First-principles data

compound; symmetry; method; result
IrPSe; P213; HSE06; unit cell volume (Z = 4) 194.9 Å³
Nb4Fe2N; Fd-3m; r²SCAN; "conventional cell volume 1596 Å³; number of atoms in the cell 112; volume per atom 14.25 Å³"
Li4CoH5; I4/m; r²SCAN; "unit-cell volume 148.0 Å³; number of atoms in the cell 20"
intermetallic Sr8Pd5Pt; I-4; r²SCAN; "volume of the unit cell 815.6 Å³; number of formula units Z 2"